First-principles data

Cu2ZnAlSi3AsP8 [#81] was studied in r²SCAN, where its cell volume equals 297.8 Å³ and its number of formula units Z equals 1.
Within r²SCAN, VO [Pmmn] is found to have a cell volume of 38.88 Å³ and a number of formula units Z of 2.
Ga4TeS3Se2 [P1] was studied in PBEsol, where its cell volume equals 239.6 Å³ and its number of formula units Z equals 1.
BaAg2Te2 [#62] was studied in r2SCAN+rVV10, where its cell volume (Z = 4) equals 593.6 Å³ and its volume per atom equals 29.68 Å³.